Calculated properties

When In3GaSe3S (space group Cm) is calculated with HSE06+D3, the minimum first-shell distance around Se is 2.459 Å and the longest Se–neighbour distance in the first coordination sphere is 2.648 Å.